MACE-MPA-0 (a learned potential that was trained on PBE), at its own relaxed structure and not DFT's run on rhodium silicide (RhSi) (P2_1/c, monoclinic) finished: unit cell volume = 107.4 Å³, number of atoms in the cell = 8
r²SCAN+rVV10 run on LiGaSn7 (P-43m) finished: unit cell volume = 271.0 Å³, number of atoms in the cell = 9
r2SCAN run on Hf8Zr2NiSb5 (I422) finished: unit cell volume (32 atoms) = 667.2 Å³
r2SCAN run on NaTl2CuCl5 (C2/c, monoclinic) finished: unit cell volume = 964.1 Å³, number of atoms in the cell = 36, volume per atom = 26.78 Å³
PBE+U run on manganese tungstate (MnWO4) (I4_1md, tetragonal) finished: unit cell volume = 290.4 Å³, number of formula units Z = 4, volume per atom = 12.10 Å³
PBEsol run on yttrium fluoroselenide (YSeF) (P6_3/mmc, hexagonal) finished: unit cell volume = 250.8 Å³, number of atoms in the cell = 12, volume per atom = 20.90 Å³
MACE-MPA-0 (machine-learned potential) run on Mg2HfGeO6 (R3, rhombohedral) finished: unit cell volume (hexagonal axes) = 324.0 Å³, number of formula units Z = 3
MACE-MPA-0 (machine-learned potential) run on anatase hafnia finished: unit cell volume = 171.0 Å³, number of formula units Z = 4